According to HSE06, GaHSe in Cm, No. 8 has a calculated band-gap energy of 2.85 eV.
At the HSE06 level, RbPrHgTe3 in Cmcm, No. 63 (remark: 4f levels left out) shows a calculated band-gap energy of 1.62 eV.
At the HSE06 level, KPb2ScCl8 in P2/m, No. 10 shows a calculated band-gap energy of 4.21 eV.
According to r2SCAN, CsAc(HF2)2F2 in C2/c, No. 15 has a calculated band-gap energy of 7.46 eV.
According to MGGAC, zinc-blende SiGe in F-43m (-1.2% uniaxial strain along [001]) has a calculated band-gap energy of 1.05 eV. Experiment gives Si0.5Ge0.5 (alloy, amorphous) an optical gap of 1.43 eV (film, hydrogenated a-Si,Ge:H, about 50 at.% Ge, magnetron sputtered, Tauc plot).
At the r²SCAN+rVV10 level, a (010)-oriented ZrNi5B2 surface in Immm, No. 71 (15.2 Å thick) shows a calculated band-gap energy of 0.00 eV.
According to r²SCAN+rVV10, Pb2Cl3F in C2/m, No. 12 has a calculated band-gap energy of 3.42 eV.
At the r²SCAN+rVV10 level, BaPdGe2 in Cmcm, No. 63 shows a calculated band-gap energy of 0.00 eV.
According to r2SCAN, BaFeN2 in Cmce, No. 64 has a calculated band-gap energy of 0.49 eV.
According to LDA, MoCo in Pmma, No. 51 has a calculated band-gap energy of 0.00 eV.
According to HSE06, rock-salt BaTe in Fm-3m has a calculated band-gap energy of 2.30 eV.
At the HSE06 level, CsLiZnS2 in I-4m2, No. 119 shows a calculated band-gap energy of 3.75 eV.